Q: What does r²SCAN give for the 119Sn Mössbauer effect in Ge2SnY2 [P4/mbm, #127]?
A: The δ(Sn) relative to CaSnO3 or SnO2 is 2.44 mm/s, the tin quadrupole splitting Δ is 1.58 mm/s, the main component V_zz of the EFG tensor at Sn is -19.1 ×10²¹ V/m² and the EFG asymmetry parameter η at the Sn site is 0.00.

Q: What does HSE06+SOC give for electrons in In2O3 [Pnma]?
A: The Seebeck coefficient (1e+18 cm⁻³ doping, 600 K) is -355 μV/K, the Seebeck coefficient (1e+19 cm⁻³ doping, 600 K) is -171 μV/K and the Seebeck coefficient (1e+20 cm⁻³ doping, 600 K) is -52 μV/K.

Task: estimate the r²SCAN+rVV10 and r²SCAN result for C6H6AgClO4 [Cmcm, #63].
Answer: ν of the strongest IR band 1082 cm-1, integrated molar absorption coefficient of the strongest IR band 805 km/mol, total IR intensity 3221 km/mol and highest polar longitudinal optical phonon frequency 3198 cm-1

Q: What does r²SCAN give for a neutral S-on-Se antisite (next to 3 Pb and 3 Sn) in Pb2Sn2SSe3 [R-3m] (32-atom cell) (remark: doubtful: the cells may differ in a second way, such as a distortion that only some of them made, so their differences needn't come from the stated change)?
A: The mean outward NN displacement Δr around the defect is -0.048 Å and the largest host-atom relaxation distance is 0.165 Å.

Q: What does LDA (VWN) give for MoNb2P4Ta [P3m1, #156]?
A: The density of states N(E) averaged over approximately E_F ± 0.2 eV is 0.341 states/eV per atom.

Task: estimate the an optimally tuned hybrid with spin-orbit coupling result for CuGeNO [Pmc21, #26].
Answer: computed band gap E_g 2.94 eV

Task: estimate the r²SCAN result for Zr3Al [Pm-3n].
Answer: formation energy per atom -0.26 eV per atom

Experiment gives unstrained MgGeP2 (sphalerite, F-43m) a band gap of 2.0 eV.
Q: What does HISS give for chalcopyrite magnesium germanium phosphide (uniaxially strained by +2.4% along [001])?
A: The computed band gap E_g is 2.56 eV.